{"formula": "Cl1 La1 O4 Te1", "sg": "C2/m", "xc": "r2SCAN", "electron mass (along b) [m_e]": 0.85, "electron mass (at 9° from [101]) [m_e]": 2.4, "electron mass (at 14° from [10−1]) [m_e]": 4.2}
{"formula": "hexagonal MnPtGa", "xc": "r2SCAN", "rms displacement at 298 K (Mn, c) [Å]": 0.076, "rms displacement at 298 K (Mn, perpendicular to c) [Å]": 0.092, "rms displacement at 298 K (Pt, c) [Å]": 0.094, "rms displacement at 298 K (Pt, perpendicular to c) [Å]": 0.078, "rms displacement at 298 K (Ga, c) [Å]": 0.119, "rms displacement at 298 K (Ga, perpendicular to c) [Å]": 0.078}
{"formula": "diamond cubic silicon", "sg": "Fd-3m", "case": "interstitial C atom neighboring a substitutional Ga atom (C_i–Ga_Si)", "xc": "r2SCAN", "transition level above valence band (0/-1) [eV]": 0.55}
{"formula": "Nb2Ge3", "sg": "I4/mmm", "case": "on the lattice of W2Ge3", "xc": "r2SCAN", "computed band gap [eV]": 0.00}
{"formula": "Cr2 Mn1 Zn1", "sg": "P4mm", "xc": "r2SCAN", "resistivity times mean free path along worst axis [×10⁻¹⁶ Ω m²]": 488}
{"formula": "NiPdAg", "sg": "P4/nmm", "xc": "r2SCAN", "plasma frequency [eV]": 6.19, "rms Fermi velocity [×10⁵ m/s]": 6.30, "resistivity times mean free path [×10⁻¹⁶ Ω m²]": 9.56, "lowest plasma frequency [eV]": 5.86, "highest plasma frequency [eV]": 6.34, "resistivity times mean free path along best axis [×10⁻¹⁶ Ω m²]": 8.53}
{"formula": "Pd5In3–AlN (000-1) interface", "xc": "r2SCAN", "interface energy [J/m²]": 2.14}
{"formula": "B4 Mo1 Nb1 Ta2", "sg": "Amm2", "case": "neutral vacancy on the B sublattice (V_B) (site 2 of 3), 24 atoms per supercell", "xc": "r2SCAN+SOC", "density of states within about 0.4 eV of the Fermi level [states/eV per atom]": 0.226}
{"formula": "Ag1 Cu4 Zn5", "sg": "P4/mmm", "xc": "r2SCAN", "permittivity at 633 nm (ε1)": -15, "permittivity at 633 nm (ε2)": 1.5}
{"formula": "Ag1 F6 Fr2 Sc1", "sg": "Fm-3m", "xc": "r2SCAN", "formation energy [eV/atom]": -3.17}
{"formula": "Br1 Mo1 Nd1 O4", "sg": "P-1", "xc": "r2SCAN", "electrons per atom (filled shells, Nd 5d)": 1.2, "band centre from the valence band top (filled shells, Nd 5d) [eV]": -3.59, "electrons per atom (filled shells, Mo 4d)": 3.4, "band centre from the valence band top (filled shells, Mo 4d) [eV]": -5.17, "electrons per atom (filled shells, O 2p)": 4.7, "band centre from the valence band top (filled shells, O 2p) [eV]": -3.51}
{"formula": "Ta2Pd3Se8", "sg": "Pbam", "case": "F on Se's site, site 4h at 0.07 0.38 0.5, in the growth that favours it most", "xc": "r2SCAN with HSE06 band edges", "formation energy with Fermi level at valence band top (charge +1) [eV]": 0.89, "formation energy with Fermi level at valence band top (charge -1) [eV]": 2.60}
{"formula": "SrBiSb", "sg": "Cmcm", "xc": "r2SCAN+rVV10", "reflectance (450 nm) [%]": 45, "reflectance (550 nm) [%]": 52, "reflectance (633 nm) [%]": 60, "reflectance (650 nm) [%]": 61}
{"formula": "Ta1 Ti3 Zn2", "sg": "P-3m1", "case": "keeping the Ti3TaSn2 lattice", "xc": "PBEsol", "density of states within about 0.2 eV of the Fermi level [states/eV per atom]": 1.432, "Drude plasma energy (mean over directions) [eV]": 2.734, "Drude plasma energy (in the basal plane) [eV]": 2.634, "Drude plasma energy (along c) [eV]": 2.925, "resistivity times mean free path, ρλ (mean over directions) [10⁻¹⁶ Ω m²]": 13.01, "resistivity times mean free path, ρλ (in the basal plane) [10⁻¹⁶ Ω m²]": 14.25}
{"formula": "Mn1 S1 Se4 Zn4", "sg": "Imm2", "case": "300 K", "xc": "r2SCAN", "cubic forces at classical thermal displacements percent of harmonic": 22, "four phonon percent of heat carrying phonons scattering": 14, "tunnelling percent of conductivity": 2}
{"formula": "Al1 Cu8 Mn4 Ni3", "sg": "P4/mmm", "xc": "r2SCAN", "remark": "not an altermagnet", "spin polarisation of a current along its best direction [%]": 0.00, "largest altermagnetic splitting [eV]": 0.00, "mean altermagnetic splitting [eV]": 0.000}
{"formula": "Mg1 S1 Se7 Zn7", "sg": "Cm", "xc": "HSE06", "formation energy [eV/atom]": -0.94}
{"formula": "C1 Sn2 Zr6", "sg": "Fm-3m", "xc": "r2SCAN", "interband ε2 (3 eV)": 19, "interband ε2 (5 eV)": 12}
{"formula": "K3 N1 O3", "sg": "I4cm", "xc": "r2SCAN shifted to the HSE06 gap", "refractive index at 589 nm (across c)": 1.18, "refractive index at 589 nm (along c)": 1.50}
{"formula": "RhCoZnAl", "sg": "F-43m", "xc": "HSE06", "density of states within about 0.4 eV of the Fermi level [states/eV per atom]": 0.267}
{"formula": "Br10 Ir1 Lu6", "sg": "P-1", "xc": "r2SCAN+rVV10", "net magnetic moment [μB/atom]": 0.06}
{"formula": "Y3LiAl2", "sg": "P4/mmm", "xc": "PET-MAD-S 1.6 (machine-learned potential)", "formation energy [eV/atom]": -0.30}
{"formula": "Er2 Pa1 Rb2 Te6", "sg": "C2/m", "xc": "r2SCAN+rVV10", "volume [Å³/atom]": 39.4}
{"formula": "TiAu2Zn", "sg": "Fm-3m", "xc": "r2SCAN", "mean Bader charge (Ti) [e]": 1.56, "mean Bader charge (Au) [e]": -1.01, "mean Bader charge (Zn) [e]": 0.46}